Computed values

TlNbO4 (P2/c) by r2SCAN => cell volume 154.0 Å³, number of atoms in the cell 12
Ga2Al5Sb7 (R3m) by PBEsol => volume of the conventional unit cell (hexagonal axes, Z = 3) 1223 Å³
1T-CrS2 by r2SCAN+rVV10 => volume of the conventional unit cell (3 atoms) 51.69 Å³
Li2TbFe9 (R-3m) by PBE => cell volume V (hexagonal axes) 488.2 Å³, number of atoms in the cell 36, volume per atom 13.56 Å³
GeSi2Te5 (P21/c) by r2SCAN+rVV10 => cell volume (32 atoms) 1096 Å³
VPdPt2 (P4/mmm) by PBEsol => cell volume V (Z = 1) 57.40 Å³
YTiTaO6 (P-31c) by r2SCAN => unit cell volume 223.7 Å³, number of atoms in the cell 18
GeSi5 (P21/m) by r2SCAN+rVV10 => cell volume V (Z = 2) 245.1 Å³, volume per atom 20.42 Å³
OsRuFe2P8 (C2/m) by r2SCAN => unit cell volume 328.8 Å³, number of atoms in the cell 24
LaGdPdTe3 (Cmcm) by r2SCAN => unit-cell volume 693.8 Å³, number of formula units Z 4
La2SbO2 (I4/mmm) by r2SCAN => volume of the unit cell 230.8 Å³, number of formula units Z 2
rock-salt NiO by PBE (remark: not the ground state; doubtful) => unit cell volume 75.33 Å³, number of formula units Z 4
Cu2GeSe3 (Cmc21) by r2SCAN => unit cell volume (24 atoms) 517.5 Å³, volume per atom 21.56 Å³
YLuRu6C4 (P6/mmm) by r2SCAN => volume of the unit cell 149.4 Å³, number of atoms in the cell 12
Lu2BiSbO6 (R3) by r2SCAN => cell volume (hexagonal axes, Z = 3) 498.8 Å³
Mn3Pb (P63/mmc) by MACE-MPA-0 (machine-learned potential) => cell volume (8 atoms) 120.9 Å³, volume per atom 15.11 Å³